DFT results

| compound | symmetry | system | method | remark | result |
|---|---|---|---|---|---|
| W(110) on top of polar orthorhombic hafnia-structured HfO2(110) | - | - | r²SCAN+rVV10 | this method failed a lab check: a work of adhesion's change between two substrates | work of separation 2.00 J/m²; work of adhesion (at most twice the metal's surface energy) 2.00 J/m²; contact angle 119 degrees |
| Ru2Rh3Pt4 | C2/m | - | r²SCAN+SOC | doubtful: it includes the strain energy of another functional's geometry | formation energy -0.03 eV per atom |
| Na3Sr2CaSb2Bi | Amm2 | neutral Bi vacancy, 36-atom cell | r²SCAN+rVV10 | - | net spin moment of the cell 1 μB; largest spin moment on one atom 0.080 μB |
| KRaSiO3(OH) | P21 | - | DFT-r2SCAN | - | nearest neighbours (H–O) 1.00 Å; nearest neighbours (Si–O) 1.61 Å; nearest neighbours (K–O) 2.62 Å; nearest neighbours (Ra–O) 2.71 Å |
| strontium copper oxychloride | I4/mmm | - | r²SCAN+U | - | formation energy -2.41 eV per atom |
| Pr2ZnPdO6 (praseodymium zinc palladium oxide) | P21/c | - | DFT-r2SCAN | 4f levels left out | energy above hull 0.0 meV/atom; density 7.41 g/cm³ |
| intermetallic CaAg3Zn | I4mm | - | DFT-r2SCAN | - | volume 20.8 Å³ per atom |
| intermetallic SrMgIrGa | R3m | - | rVV10 | - | volume 24.1 Å³ per atom |
| YSc3(BO3)4 | R32 | (10-11) surface, ending in 2 O over Sc, from the bulk band edges | DFT-r2SCAN | - | surface ionization energy 7.28 eV |
| Mg2Zn3SSe4 | R3m | - | DFT-PBEsol | without LO-TO splitting | highest zone-center phonon 334 cm⁻¹ |
| Ba2CuHgO4 | P4/mmm | at 300 K | DFT-r2SCAN | - | lattice thermal conductivity within one 100 nm grain (a) 3.0 W/(m K); lattice thermal conductivity within one 100 nm grain (b) 3.0 W/(m K); lattice thermal conductivity within one 100 nm grain (c) 1.5 W/(m K) |
| B5PN2Sb2 | Imm2 | - | BLYP | - | density of states within about 0.2 eV of the Fermi level 0.057 states/eV per atom |
| hexagonal La2O3 | P-3m1 | interstitial H next to interstitial H | DFT-HSE06 | shallow levels aren't counted | highest stable charge 2 e; lowest stable charge -2 e |
| Li3H3ICl2Br3 | Cm | - | DFT (LDA) | - | energy of mixing from LiHClBr and LiHIBr in the Cm structure 6.348 meV/atom |
| Rb2TlNiF6 (rubidium thallium nickel fluoride) | R-3 | - | r²SCAN+U | - | energy above hull 56 meV/atom; density 5.39 g/cm³; formation energy with spin-orbit coupling -2.476 eV/atom |
| C16H20Mo6N6NiO22 | P-1 | - | r²SCAN+rVV10 | - | other spins edge below the valence band top 0.06 eV; other spins edge above the conduction band bottom 0.01 eV |